| Crystal | Symmetry | Case | measured | Functional | Remark | Result |
|---|---|---|---|---|---|---|
| CaLa₂O₆Sn | R3 | - | - | r²SCAN | - | lowest zone-centre optic mode frequency (negative when imaginary) 80.53 cm⁻¹; direction-averaged optical dielectric constant 4.139; static refractive index n(0) averaged over directions 2.034; optical anisotropy Δn (n_e − n_o) -0.077 |
| diphosphorus triselenide (P₂Se₃) | P2₁/m | - | - | PBEsol | - | lowest zone-centre optic mode frequency (negative when imaginary) 67.75 cm⁻¹ |
| BaMgAg2Al | I-4m2 | - | - | MACE-MPA-0 (machine-learned potential) | - | lowest zone-centre optic mode frequency (negative when imaginary) 71.52 cm⁻¹ |
| Co₂GeNi | P4/mmm | - | - | HSEsol | doubtful | lowest zone-centre optic mode frequency (negative when imaginary) 166.2 cm⁻¹ |
| AlB2-type hafnium diboride | - | - | - | PET-OMAD-S (machine-learned potential) | - | lowest zone-centre optic mode frequency (negative when imaginary) 416.0 cm⁻¹ |
| MgY2ZrN4 | I-42m | on the lattice of MgIn2ZrN4 | - | PBEsol | - | lowest zone-centre optic mode frequency (negative when imaginary) 170.0 cm⁻¹; direction-averaged optical dielectric constant 6.741; static refractive index n(0) averaged over directions 2.596; optical anisotropy Δn (n_e − n_o) 0.064 |
| CrFe₂Ti | P4/mmm | - | - | PBEsol | - | lowest zone-centre optic mode frequency (negative when imaginary) 181.1 cm⁻¹ |
| ordered Mg₀.₂₅Cd₀.₇₅Se₀.₂₅Te₀.₇₅ | P3m1 | - | - | PBEsol | - | lowest zone-centre optic mode frequency (negative when imaginary) 23.92 cm⁻¹; mean phonon thermal conductivity κ_ph at a temperature of 300 K 3.653 W/m·K; phonon thermal conductivity perpendicular to the c-axis at 300 K 3.861 W/m·K; lattice thermal conductivity in the c direction at 300 K 3.238 W/m·K; Tr(κ_L)/3 at 300 K with zero isotopic mass variance 3.717 W/m·K |
| Pt7Ni | Fm-3m | -1% biaxial strain in the (001) plane | - | MEAM (force field) | - | lowest zone-centre optic mode frequency (negative when imaginary) 80.29 cm⁻¹ |
| AlCo₂Sc₂ | Immm | - | - | HSE06 | - | lowest zone-centre optic mode frequency (negative when imaginary) 81.98 cm⁻¹ |
| B₃CCo₈ | P422 | - | - | r²SCAN | doubtful | lowest zone-centre optic mode frequency (negative when imaginary) -39.61 cm⁻¹ |
| La₆O₂Pb₃ | I4/mmm | keeping the La₆Sn₃O₂ lattice | - | PBEsol | - | lowest zone-centre optic mode frequency (negative when imaginary) 35.01 cm⁻¹ |
| Ca₂OS | R3̄m | - | - | optB88-vdW | - | lowest zone-centre optic mode frequency (negative when imaginary) 167.8 cm⁻¹ |
| CsI₂ | C2/m | +1% equibiaxial strain in (100) | - | PBEsol | - | lowest zone-centre optic mode frequency (negative when imaginary) 10.69 cm⁻¹; direction-averaged optical dielectric constant 4.516; static refractive index n(0) averaged over directions 2.125 |
| SiSe2 | P-3m1 | on the lattice of SiS2 | - | vdW-DF3-opt2 | - | lowest zone-centre optic mode frequency (negative when imaginary) 140.9 cm⁻¹ |
| calcium peroxide (CaO₂) | C2/c | [010] axis strained by +3%, remaining dimensions unchanged | unstrained CaO2 (tetragonal, I4/mmm): refractive index = 1.895 (at 589 nm) | r2SCAN+D4 | - | lowest zone-centre optic mode frequency (negative when imaginary) 166.7 cm⁻¹; direction-averaged optical dielectric constant 3.182; static refractive index n(0) averaged over directions 1.784 |